First-principles data

TiVCr in No. 74 | r²SCAN | unscreened plasma energy of free electrons 3.94 eV | least unscreened plasma energy over polarisations 3.58 eV | lowest plasmon 10.67 eV | plasmonic quality −ε1/ε2 at 633 nm 0.07 | sunlight absorbed by an opaque piece 37 % | daylight through a 10 nm film 13 %
Be₅PoTe₄ in No. 119 | r2SCAN+rVV10 | magnetic moment 0.00 μB/atom